Calculated properties

At the r2SCAN+rVV10 with HSE06 band edges level, a substitutional C impurity at the P site in CdSnAsP (space group I212121) (in the growth that favours it most) shows a formation energy in the +1 charge state with the Fermi level at the valence band maximum of 3.65 eV, a formation energy in the 0 charge state with the Fermi level at the valence band maximum of 3.13 eV and a formation energy in the -1 charge state with the Fermi level at the valence band maximum of 3.15 eV. At the MACE-MPA-0 (machine-learned potential) level, AlNO4 (space group I-4) shows a GH of 32.04 GPa, a Hill Young's modulus EH of 82.65 GPa, a C11 of 121.2 GPa, a C12 of 12.78 GPa, a C13 of 55.76 GPa and a C33 of 105.0 GPa. According to CCSD(T) embedded in RPA+, Mg interstitial migration in wurtzite GaN (charge state +2) (remark: this method missed its lab check) has an energy barrier for migration in three dimensions of 2.18 eV. At the HSE06 level, CoMnPa2O8 (space group I-4) shows a calculated bandgap of 2.25 eV. According to r2SCAN, Zr2Ga (space group I4/mcm) has a Drude plasma energy ħΩ_p of 4.03 eV, a root-mean-square Fermi velocity of 3.88 ×10⁵ m/s, a ρλ of 12.6 ×10⁻¹⁶ Ω m², a minimum plasma energy ħω_p of 3.54 eV, a largest principal plasma frequency of 4.86 eV and a best-axis ρλ of 9.56 ×10⁻¹⁶ Ω m². At the r2SCAN level, InIr4Se8 (space group F-43m) (remark: metallic, and in good metals electrons carry most of the heat) shows a B/G ratio of 3.28, a P-wave velocity VP of 3.50 km/s, a transverse sound velocity of 1.63 km/s, a mean acoustic wave velocity of 1.83 km/s, a Debye temperature of 192 K and a theoretical minimum κL of 0.46 W m-1 K-1. According to r2SCAN, TiSi2 on top of InAlAs2(001) has an interface energy of 1.29 J m⁻². At the r2SCAN level, Y2Pd4AlSi3 (space group P-4m2) shows an unscreened Drude plasma energy of 4.88 eV, a minimum unscreened ħω_p over polarizations of 3.83 eV, a lowest plasmon excitation energy of 16.62 eV, a −ε′/ε″ (633 nm) of 0.43, a fraction of incident sunlight absorbed by an opaque specimen of 38 % and a visible light transmission (VLT) through a 10 nm film of 41 %. At the r2SCAN level, Pd3AuSb (space group C2/c) shows an unscreened Drude plasma energy of 5.30 eV, a minimum unscreened ħω_p over polarizations of 3.88 eV, a −ε′/ε″ (633 nm) of 0.37, a fraction of incident sunlight absorbed by an opaque specimen of 37 %, a visible light transmission (VLT) through a 10 nm film of 31 % and a bandwidth of hyperbolic dispersion of 0.00 eV. According to r2SCAN with HSE06 band edges, As on Se's site in Nb2Pd3Se8 (space group Pbam) (site 4g at 0.03 0.84 0, in the growth that favours it most) has a defect formation energy with EF halfway between the VBM and CBM of 1.12 eV. According to PBEsol+DMFT, Fe4CoPt3 (space group P4/mmm) (on the lattice of Fe4CoNi3) has a highest long-lived on-site d-electron moment in the paramagnetic (PM) phase of 1.284 μB, a maximum short-time (τ = 0) d-shell moment of 2.152 μB and a quasiparticle mass renormalization of 2.324. At the HSE06 level, a substitutional Sb impurity at the Te site in InSiTe (space group R-3m) shows an acceptor ionization energy (0/−) of 0.03 eV and a charge-state transition level (0/−) under the CBM of 0.87 eV. At the HSE06 level, an AgGaTeSe(110) slab (space group Cc) (terminated by Ag over Te, from the bulk band edges) shows a surface ionization energy of 5.52 eV. At the r2SCAN level, CeTb2N3 (space group P-3m1) shows a M_tot (excl. Tb 4f) of 0.00 μB per formula unit. According to r2SCAN, CuAu2Zn6 (space group C2/m) has an elastic modulus c46 of -3.9 GPa. At the r2SCAN+rVV10 with HSE06 band edges level, R3m MoS2(0001) on P63/mmc BN(0001) shows a valence band offset of MoS2 with respect to BN of 0.89 eV and a conduction band offset of MoS2 with respect to BN of -3.22 eV. At the HSE06 level, LaBi3Mn8O20 (space group Pm) shows a magnitude of the largest Mn magnetic moment within atomic spheres of 3.31 μB. According to r2SCAN, SrMgH4 (space group Cmc21) has a magnetic moment per atom of 0.00 Bohr magnetons per atom. According to PBEsol, ordered Si0.5Ge0.3Sn0.2 (space group R3m) has a frequency of the lowest Γ-point optical mode (negative values denote imaginary frequencies) of 39.19 1/cm. At the r2SCAN + SOC level, ordered TiFeRhIn0.5Ga0.5 (space group P-4m2) shows an orbital magnetic moment of iron with spins along c of 0.050 μB and an orbital moment per Rh atom (M ∥ a) of 0.004 μB. According to HSE06, Ta2WVTe8 (space group P3m1) has a calculated bandgap of 0.00 eV. According to optPBE-vdW, MgNbCu4 (space group F-43m) has a ν_VRH of 0.315, a polycrystalline longitudinal sound velocity of 5.166 km/s, a S-wave velocity of the polycrystalline material of 2.687 km/s and a Debye temperature from elastic constants of 369.4 K. At the r2SCAN with HSE06 band edges level, NiSi2 on top of GaAs(110) (remark: this method failed a lab check: a barrier's change between two contacts on one III–V crystal; this method failed a lab check: a barrier's change between two nitrides or other such compounds on Si or Ge) shows a Schottky barrier to the conduction band of 0.57 eV and a Schottky barrier to the valence band of 0.66 eV. According to r2SCAN, Mg3NbPd4 (space group P4/mmm) has a per-atom electron population of the occupied Nb(4d) states of 4.2, a normalized first moment of the occupied Nb 4d projected density of states about EF of -2.19 eV, a per-atom electron population of the occupied Pd(4d) states of 9.5 and a normalized first moment of the occupied Pd 4d projected density of states about EF of -3.45 eV.